DFT results

When HgPb2Cl6 in P-1 is calculated with r2SCAN+rVV10, the calculated band gap volume deformation potential is 1.79 eV, the band gap pressure coefficient is -103.6 meV per GPa and the calculated derivative of the smallest direct bandgap with respect to ln V is 4.04 eV.